InGa4AlSb6 (space group Cm) by GGA-PBE => volume of the unit cell 746.5 Å³, number of formula units Z 2
Cs2RuBr5Cl (space group I4mm) by MACE-MPA-0 (machine-learned potential) => cell volume V 658.3 Å³, number of atoms in the cell 18
CuMgOF2 (space group P1) by r2SCAN meta-GGA => volume of the conventional unit cell (Z = 16) 860.8 Å³
Mg2NiN2 (space group C2/m) by vdW-DF-cx (remark: doubtful: it relaxed to a cell whose proportions differ from the given one's by over 8%) => cell volume V (20 atoms) 238.3 Å³